DFT results

RuAl4 (P-421c), (101) surface
functional: DFT-r2SCAN
DFT-r2SCAN adsorption energy of atomic oxygen: -1.91 eV

Mo$_3$Zn$_2$N (P4$_1$32, cubic), slab: large
functional: DFT-r2SCAN
remark: −2.38 eV and −1.79 eV on other faces
DFT-r2SCAN adsorption energy of atomic oxygen: -2.51 eV